crystal & space group & theory & ΔH$_f$ [eV/atom] \\
\hline
ordered VGe$_{0.5}$Sn$_{0.5}$ & Pmm2 & PET-OMAD-S (machine-learned potential) & 0.15 \\